DFT results

When SrCaCrF7 (Pnma) (at 300 K) is calculated with r2SCAN+U, the Λ_median of heat-carrying phonons is 4.5 nm, the κ-weighted median phonon speed is 1.8 km/s and the median relaxation time τ of the heat carriers is 1.7 ps.

When Eu2(C2O4)(HPO3)2·4H2O (P-1) is calculated with r²SCAN, the heat of formation is -1.67 eV/atom.

When ε-ZnO2H2(001) grown on trigonal SiO2(01-11) is calculated with r2SCAN+rVV10, the shortest nearest-neighbor distance across the interface is 1.64 Å.

When B1 HfC (ε = +1.5% along [110], all other strain components zero) is calculated with PET-OMat-S (machine-learned potential), the lowest Γ-point phonon frequency excluding acoustic modes (imaginary reported as negative) is 339.7 1/cm.